First-principles data

HSE06+SOC run on NbOF3 (Cmcm), holes finished: Seebeck coefficient at 900 K (doping 1e+18 per cm³) = 767 μV/K, Seebeck coefficient at 900 K (doping 1e+19 per cm³) = 569 μV/K, Seebeck coefficient at 900 K (doping 1e+20 per cm³) = 371 μV/K, Seebeck coefficient at 900 K (doping 1e+21 per cm³) = 175 μV/K
r²SCAN+SOC run on Sc₃GaO₆ (scandium gallium oxide) (R-3, #148), holes in the valence band finished: Seebeck coefficient at 900 K (doping 1e+18 per cm³) = 856 μV/K, Seebeck coefficient at 900 K (doping 1e+19 per cm³) = 657 μV/K, Seebeck coefficient at 900 K (doping 1e+20 per cm³) = 459 μV/K, Seebeck coefficient at 900 K (doping 1e+21 per cm³) = 262 μV/K
r²SCAN+SOC run on MgSe (magnesium selenide) (R3m, #160), electron transport finished: Seebeck coefficient at 900 K (doping 1e+18 per cm³) = -443 μV/K, Seebeck coefficient at 900 K (doping 1e+19 per cm³) = -250 μV/K, Seebeck coefficient at 900 K (doping 1e+20 per cm³) = -94 μV/K
HSE06+SOC run on Na₂ZnGeO₄ (Pc, #7), holes in the valence band (remark: The holes are so heavy that they may hop rather than move in bands, which the calculation assumes) finished: Seebeck coefficient at 900 K (doping 1e+18 per cm³) = 893 μV/K, Seebeck coefficient at 900 K (doping 1e+19 per cm³) = 695 μV/K, Seebeck coefficient at 900 K (doping 1e+20 per cm³) = 496 μV/K, Seebeck coefficient at 900 K (doping 1e+21 per cm³) = 299 μV/K
r²SCAN+SOC run on clinopyroxene CaZnGe2O6 (C2/c), electrons finished: Seebeck coefficient at 900 K (doping 1e+18 per cm³) = -506 μV/K, Seebeck coefficient at 900 K (doping 1e+19 per cm³) = -310 μV/K, Seebeck coefficient at 900 K (doping 1e+20 per cm³) = -134 μV/K
HSE06+SOC run on Na₂AuAs (sodium gold arsenide) (Cmcm, #63), holes in the valence band finished: Seebeck coefficient at 900 K (doping 1e+18 per cm³) = -3 μV/K, Seebeck coefficient at 900 K (doping 1e+19 per cm³) = 436 μV/K, Seebeck coefficient at 900 K (doping 1e+20 per cm³) = 285 μV/K, Seebeck coefficient at 900 K (doping 1e+21 per cm³) = 109 μV/K
HSE06+SOC run on TlHPO₃ (P2₁/c, #14), electron transport finished: Seebeck coefficient at 900 K (doping 1e+18 per cm³) = -715 μV/K, Seebeck coefficient at 900 K (doping 1e+19 per cm³) = -517 μV/K, Seebeck coefficient at 900 K (doping 1e+20 per cm³) = -320 μV/K, Seebeck coefficient at 900 K (doping 1e+21 per cm³) = -137 μV/K
r²SCAN+SOC run on Bi₆MoO₁₂ (bismuth molybdenum oxide) (R-3, #148), holes in the valence band finished: Seebeck coefficient at 900 K (doping 1e+18 per cm³) = 718 μV/K, Seebeck coefficient at 900 K (doping 1e+19 per cm³) = 519 μV/K, Seebeck coefficient at 900 K (doping 1e+20 per cm³) = 324 μV/K, Seebeck coefficient at 900 K (doping 1e+21 per cm³) = 141 μV/K